{"formula": "K₃Na₃MgCl₈", "sg": "R3̄m", "xc": "HSE06 hybrid DFT", "calculated band gap E_g [eV]": 6.47}
{"formula": "W₃SiN₆", "sg": "P3̄1m", "xc": "r2SCAN meta-GGA", "calculated band gap E_g [eV]": 0.00}